First-principles data

Q: What does r2SCAN+rVV10 give for Pnnm FeSe2(101) with a P-6m2 NbN(10-10) overlayer (remark: this method failed a lab check: work of separation)?
A: The work of separation is 0.586 J/m².

Q: What does r²SCAN give for AgAlSSe (#9)?
A: The energy of formation is -0.8 eV per atom.

Task: estimate the r²SCAN result for Ba2PdAgAl6 (R-3m).
Answer: mean Bader basin volume (Ba) 29.1 Å³, mean Bader basin volume (Pd) 38.3 Å³, mean Bader basin volume (Ag) 31.4 Å³ and mean Bader basin volume (Al) 18.0 Å³

Task: estimate the r²SCAN result for GaMnSe3 (#62).
Answer: quadrupole coupling size (Ga) 3.76 MHz and highest NQR line (Ga) 1.95 MHz

Task: estimate the r2SCAN with HSE06's shift result for a-Ge32As14Se54 (remark: a learned potential made the glass; this method failed a lab check: Tauc gap, between like materials).
Answer: theoretical Tauc gap 1.407 eV

Task: estimate the r²SCAN result for Pt5Zn (#65).
Answer: permittivity at 633 nm (ε1) -18 and permittivity at 633 nm (ε2) 29

Task: estimate the HSE result for Cs2MnNp2Se6 (#12).
Answer: theoretical band gap 1.9 eV

Task: estimate the r2SCAN+rVV10 result for Rb6SrCl8 (Fm-3m).
Answer: electron density of states mass 0.46 m_e, effective density of conduction states at 300 K 7.9e+18 per cm³, distance to the next conduction band 1.02 eV, hole mass 8.0 m_e, hole density of states mass 14 m_e and effective density of valence states at 300 K 1.3e+21 per cm³

Task: estimate the GGA-PBEsol result for Ba2IrCu (R3m).
Answer: energy of formation -0.1 eV per atom

Q: What does DD-RSH-CAM give for an interstitial H atom in Li8O6Pb (#148) (remark: further charges may be stable)?
A: The transition level above valence band (+1/-1) is 4.56 eV and the transition level below conduction band (+1/-1) is 1.29 eV.

Task: estimate the r²SCAN result for CNPt2V4 (#164) (remark: metallic, and in good metals electrons carry most of the heat).
Answer: bulk over shear modulus 2.02, longitudinal sound speed 6.12 km/s, transverse sound speed 3.34 km/s, mean sound speed 3.73 km/s, Debye temperature 490 K and minimum lattice thermal conductivity 1.4 W/(m K)

Q: What does r²SCAN give for Ag12ZnSn3 (P4/mmm)?
A: The electrons per atom (filled shells, Ag 4d) is 9.8, the band centre from the Fermi level (filled shells, Ag 4d) is -5.04 eV, the electrons per atom (filled shells, Zn 3d) is 10, the band centre from the Fermi level (filled shells, Zn 3d) is -7.71 eV, the electrons per atom (filled shells, Sn 5s) is 1.7 and the band centre from the Fermi level (filled shells, Sn 5s) is -7.43 eV.

Q: What does r2SCAN+rVV10 give for C4H4Cl6Ga2N2 (#14)?
A: The electrons per atom (filled shells, N 2p) is 3.5, the band centre from the valence band top (filled shells, N 2p) is -5.19 eV, the electrons per atom (filled shells, H 1s) is 0.7, the band centre from the valence band top (filled shells, H 1s) is -5.77 eV, the electrons per atom (filled shells, Cl 3p) is 5.4 and the band centre from the valence band top (filled shells, Cl 3p) is -1.04 eV.

Task: estimate the r2SCAN+rVV10 result for Br4F6Ta (#14).
Answer: energy above hull 0.0 meV/atom, cohesive energy 3.82 eV/atom, density 4.68 g/cm³ and formation energy with spin-orbit coupling -2.044 eV/atom

Task: estimate the r²SCAN result for MgMn4S8 (F-43m).
Answer: mean Bader charge (Mg) 1.67 e, mean Bader charge (Mn) 1.36 e and mean Bader charge (S) -0.89 e

Q: What does GGA-PBEsol give for ZrTi2CdIn2 (I4/mmm)?
A: The energy of formation is -0.2 eV per atom.